Simulation summary

Calculations on RuZr (space group R-3m) with PET-OMAD-S (machine-learned potential) yield a mean coefficient of linear thermal expansion at room temperature of 6.699 ×10⁻⁶ K⁻¹, a Grüneisen parameter at room temperature of 1.594, an isobaric heat capacity at room temperature of 47.46 J/(mol K) and a S at 298.15 K of 62.98 J/(mol K).

With r²SCAN, we obtain for WCo5Pt6 (space group Cmmm) an energy above the hull (EAH) of 27 meV per atom, a cohesive energy E_c of 5.63 eV/atom, a DOS at E_F of 0.52 per eV per atom, a γ_bare of 14.6 mJ/(mol K²), a density of 16.66 g/cc and a heat of formation with spin-orbit effects included of -0.149 eV/atom.

With PBEsol+DMFT, we obtain for CuO6SrTe (space group P-31c) an electronic specific heat coefficient of 13.365 mJ/(mol K²).

Calculations on MgRhZr (001) (space group Pnma) (4.1 Å slab) with PBEsol+DMFT yield an electronic specific heat coefficient of 5.703 mJ/(mol K²).

With r²SCAN, we obtain for Ag3NiY4 (space group P4/mmm) an energy above the hull (EAH) of 26 meV per atom, a cohesive energy E_c of 4.03 eV/atom, a DOS at E_F of 0.65 per eV per atom, a γ_bare of 12.24 mJ/(mol K²) and a density of 6.78 g/cc.

Calculations on F3Y (space group P63/m) with r²SCAN yield a vibrational entropy at 50 K of 4.0 J/(mol K), a vibrational entropy at 100 K of 18.0 J/(mol K), a vibrational entropy at 200 K of 55.2 J/(mol K), a vibrational entropy at 298 K of 86.4 J/(mol K), a vibrational entropy at 600 K of 150.0 J/(mol K) and a vibrational entropy at 1000 K of 199.6 J/(mol K). Experimentally, F3Y (Pnma) has a standard entropy of 88.7 J/(mol K) (298 K).

Calculations on PdNiSn (space group P21/m) with PBEsol+DMFT yield an electronic specific heat coefficient of 3.879 mJ/(mol K²).

With r²SCAN, we obtain for Ba6In5Mg (space group Cmmm) an energy above the hull (EAH) of 61 meV per atom, a cohesive energy E_c of 2.61 eV/atom, a DOS at E_F of 0.54 per eV per atom, a γ_bare of 15.1 mJ/(mol K²) and a density of 4.99 g/cc.

With r²SCAN, we obtain for AuAl with 1 of 12 Au atoms replaced by Pd and 1 of 12 Al atoms by Ga a ΔV/V on formation from the elements of 2.11 %, a formation energy relative to the pure elements of -0.428 eV/atom and an energy relative to competing phases of 0.0049 eV/atom.

With r²SCAN, we obtain for CuNiPd6 (space group P4/mmm) a cohesive energy E_c of 4.16 eV/atom, a DOS at E_F of 1.06 per eV per atom, a γ_bare of 20.08 mJ/(mol K²) and a density of 11.2 g/cc.

With PBEsol+DMFT, we obtain for Cu3Mg3S4Te2 (space group P3m1) (at 2 GPa) an electronic specific heat coefficient of 16.38 mJ/(mol K²).

Calculations on Cu2Ni5Zn2 (space group P-1) with r²SCAN yield an energy above the hull (EAH) of 65 meV per atom, a cohesive energy E_c of 3.83 eV/atom, a DOS at E_F of 0.87 per eV per atom, a γ_bare of 18.54 mJ/(mol K²) and a density of 9.12 g/cc.